First-principles data

La2Ti3VO10 in C222 was studied in r2SCAN+U, where its unit cell volume equals 759.7 Å³ and its number of formula units Z equals 4.
Within SevenNet-0 (machine-learned potential), ordered Cd$_{0.8}$Zn$_{0.2}$O in R-3m is found to have a cell volume V (hexagonal axes, 30 atoms) of 388.3 Å³.
Within DFT (PBEsol), AlAs is found to have a volume of the conventional unit cell of 182.7 Å³ and a number of formula units Z of 4.
Within MACE-MPA-0 (machine-learned potential), Cu$_2$SSe in P-6m2 is found to have a volume of the conventional unit cell of 227.4 Å³ and a number of formula units Z of 3.
Ga$_5$Sb$_3$Se$_3$ in Pmm2 was studied in PET-MAD-S 1.6 (machine-learned potential), where its unit-cell volume (11 atoms) equals 310.3 Å³ and its volume per atom equals 28.21 Å³.
Within DFT (PBE), tetragonal CeNbO$_4$ is found to have a unit cell volume (Z = 4) of 337.0 Å³.
Within r2SCAN+rVV10, Lu$_2$CBi in P6$_3$/mmc is found to have a unit cell volume (Z = 2) of 165.0 Å³.
Within r2SCAN meta-GGA, Zr$_4$CrZn$_3$ in P4/mmm is found to have a unit cell volume of 144.3 Å³, a number of formula units Z of 1 and a volume per atom of 18.04 Å³.
Within rVV10, L12 CrPt3 in Pm-3m is found to have a unit cell volume (Z = 1) of 61.54 Å³.
Within OFR2, PtRh$_3$ in Cmmm is found to have a volume of the conventional unit cell (8 atoms) of 111.6 Å³ and a volume per atom of 13.95 Å³.
Within r2SCAN meta-GGA, Ti3Ta2Ni2B11 in Imm2 is found to have a unit-cell volume (Z = 2) of 324.7 Å³.
NaTa$_3$O$_6$ in Immm was studied in r2SCAN meta-GGA, where its volume of the conventional unit cell (Z = 4) equals 472.8 Å³.